r²SCAN predicts that LiSrAuSnP (P4/nmm) has a cell volume V (10 atoms) of 218.9 Å³. optB86b-vdW gives monoclinic indium monoselenide a cell volume V (8 atoms) of 211.5 Å³ and a volume per atom of 26.43 Å³.